Computed values

[r²SCAN] La2PdGa2 (C2/m): maximum ρλ over the transport axes = 48.9 ×10⁻¹⁶ Ω m²
[r²SCAN] hexagonal BaGaGe (P-6m2): maximum ρλ over the transport axes = 49.8 ×10⁻¹⁶ Ω m²
[r²SCAN] Sr4RhPd (C2/c): maximum ρλ over the transport axes = 63.5 ×10⁻¹⁶ Ω m²
[r²SCAN] tetragonal Pd2PtAgB (P4/mmm): maximum ρλ over the transport axes = 65.5 ×10⁻¹⁶ Ω m²
[r²SCAN] hexagonal Y4ZnN3 (P63/mmc): maximum ρλ over the transport axes = 170 ×10⁻¹⁶ Ω m², current spin polarization = 3 %
[r²SCAN] tetragonal VCo5Ga4 (P4/mmm): maximum ρλ over the transport axes = 34.5 ×10⁻¹⁶ Ω m²
[r²SCAN] tetragonal FeCo2GaN (P4/mmm): maximum ρλ over the transport axes = 20.0 ×10⁻¹⁶ Ω m²
[r²SCAN] monoclinic La2Ge2Si (C2/m): maximum ρλ over the transport axes = 45.4 ×10⁻¹⁶ Ω m²
[r²SCAN] monoclinic PdPt8B5 (C2/m): maximum ρλ over the transport axes = 28.2 ×10⁻¹⁶ Ω m²
[r²SCAN] Ru5Al4Si (P4/mmm): maximum ρλ over the transport axes = 9.20 ×10⁻¹⁶ Ω m²
[r²SCAN] orthorhombic La2CeCuS5 (Cmc21): maximum ρλ over the transport axes = 339 ×10⁻¹⁶ Ω m², current spin polarization = 0.0 %
[r²SCAN] tetragonal Sc2RhGa2 (P4/mbm): maximum ρλ over the transport axes = 45.5 ×10⁻¹⁶ Ω m²
[r²SCAN] orthorhombic ZrAuAl (Pnma): maximum ρλ over the transport axes = 25.1 ×10⁻¹⁶ Ω m², current spin polarization = 12 %
[r²SCAN] tetragonal HfPt6Sb (P4/mmm): maximum ρλ over the transport axes = 53.6 ×10⁻¹⁶ Ω m²
[r²SCAN] hexagonal La3Ir2PdSn3 (P-62m): maximum ρλ over the transport axes = 40.5 ×10⁻¹⁶ Ω m²
[r²SCAN] Ti5P3 (P63/mcm): maximum ρλ over the transport axes = 24.0 ×10⁻¹⁶ Ω m², current spin polarization = -19 %
[r²SCAN] orthorhombic Zr4RhN2 (Cmcm): maximum ρλ over the transport axes = 42.5 ×10⁻¹⁶ Ω m²
[r²SCAN] trigonal PdPt2Be3 (P-3m1): maximum ρλ over the transport axes = 10.3 ×10⁻¹⁶ Ω m²
[r²SCAN] Y2NiZn2 (C2/m): maximum ρλ over the transport axes = 26.1 ×10⁻¹⁶ Ω m²
[r²SCAN] orthorhombic CaMgPt2Ga4 (Amm2): maximum ρλ over the transport axes = 18.3 ×10⁻¹⁶ Ω m²
[r²SCAN] trigonal Hf4Bi2AsP (P-3m1): maximum ρλ over the transport axes = 58.2 ×10⁻¹⁶ Ω m²
[r²SCAN] triclinic V5W2Cr2 (P-1): maximum ρλ over the transport axes = 14.4 ×10⁻¹⁶ Ω m²
[r²SCAN] orthorhombic Lu2CoB6 (Pbam): maximum ρλ over the transport axes = 62.6 ×10⁻¹⁶ Ω m², current spin polarization = 62 %
[r²SCAN] tetragonal MgZn2Al2 (I4/mmm): maximum ρλ over the transport axes = 29.0 ×10⁻¹⁶ Ω m²